We ran r2SCAN, against HSE06's band edges on the Co_i defect in Lu3Ga5O12 garnet and found that its defect's donor level, below the conduction-band bottom is 1.56 eV and its defect's deepest level, from the nearer band edge is 1.58 eV.

When interstitial Cl in Sc2O3 in R-3c is calculated with r2SCAN, against HSE06's band edges, the defect's donor level, below the conduction-band bottom is 4.21 eV, the defect's acceptor level, above the valence-band top is 2.20 eV and the defect's deepest level, from the nearer band edge is 2.20 eV.

We ran r2SCAN+rVV10, against HSE06's band edges on the H_i defect in Hf2O2SeS in P4mm, No. 99 and found that its defect's donor level, below the conduction-band bottom is 0.29 eV, its defect's acceptor level, above the valence-band top is 1.52 eV, its defect's deepest level, from the nearer band edge is 0.29 eV and its formation energy of interstitial H⁺ at the valence-band top is 1.27 eV.

We ran r2SCAN, against HSE06's band edges on the Co_i defect in Pb5Zr2Ti3O15 in Pmm2, No. 25 and found that its defect's donor level, below the conduction-band bottom is 0.23 eV and its defect's deepest level, from the nearer band edge is 1.29 eV.

We ran r2SCAN, against HSE06's band edges on Cu on Mg's site in MgZn3Se4 in P-43m and found that its defect's donor level, below the conduction-band bottom is 2.27 eV, its defect's acceptor level, above the valence-band top is 0.99 eV and its defect's deepest level, from the nearer band edge is 0.99 eV.

We ran r2SCAN, against HSE06's band edges on the Ga_Ge defect in Bi2Ge2O7 in I-42d, No. 122 and found that its defect's donor level, below the conduction-band bottom is 2.44 eV, its dopant acceptor level above the valence-band top is 0.87 eV and its defect's deepest level, from the nearer band edge is 0.87 eV.

When the Zn_i defect in Ca6Sn2O in Fm-3m, No. 225 is calculated with r2SCAN, against HSE06's band edges, the defect's donor level, below the conduction-band bottom is 0.06 eV and the defect's deepest level, from the nearer band edge is 0.22 eV.

We ran a hydrogen-like model (on r2SCAN+rVV10's band mass) on the Ag_i defect in In2SbAs in P-4m2, No. 115 (remark: a hydrogen-like estimate) and found that its defect's donor level, below the conduction-band bottom is 0.00 eV and its defect's deepest level, from the nearer band edge is 0.00 eV.